Computed values

monoclinic Cu2SiS3 by MACE-MPA-0 (machine-learned potential) → volume of the conventional unit cell 426.4 Å³, number of formula units Z 4
HfSiO4 [F-43m] by r²SCAN → volume of the unit cell 548.1 Å³, number of atoms in the cell 24, volume per atom 22.84 Å³
AuScTe2 [R3m] by r²SCAN → volume of the unit cell (hexagonal axes) 348.3 Å³, number of formula units Z 3, volume per atom 29.02 Å³
NiZrSi3 [Cmmm] by HISS+SOC → unit cell volume 292.7 Å³, number of formula units Z 4
AlHg2CuSe4 [I-42m] by r2SCAN+rVV10 → conventional cell volume (Z = 2) 398.7 Å³
RbIr2Si2 [I4/mmm] by r²SCAN → cell volume V (Z = 2) 218.0 Å³, volume per atom 21.80 Å³
Mo4S3TeSe4 [Pm] by rev-vdW-DF2 → conventional cell volume 241.8 Å³, number of atoms in the cell 12
Ta2TiO7 [P-1] by HSE06 → cell volume (Z = 6) 794.4 Å³
TlLi3Cl6 [C2] by r2SCAN+rVV10 → volume of the unit cell (20 atoms) 423.4 Å³
NiPdSi2 [Pmc21] by r²SCAN → unit cell volume (Z = 2) 106.6 Å³, volume per atom 13.32 Å³
SnGaCo4Mn2 [R-3m] by r²SCAN → cell volume (hexagonal axes) 296.2 Å³, number of atoms in the cell 24, volume per atom 12.34 Å³
MoNbSiGe [Pmm2] by PBEsol → unit cell volume 125.0 Å³, number of formula units Z 2